At the r²SCAN level, Ba2Cu2Cd2Te5 (space group P1, #1) (remark: doubtful: it includes the strain energy of another functional's geometry) shows a configurational energy (C2/m ordering taken as zero) of 40.18 meV atom⁻¹.
At the RPA@r2SCAN level, In2BiSe (space group R-3m) (remark: doubtful: it includes the strain energy of another functional's geometry) shows a configurational energy (C2/m ordering taken as zero) of 34.45 meV atom⁻¹.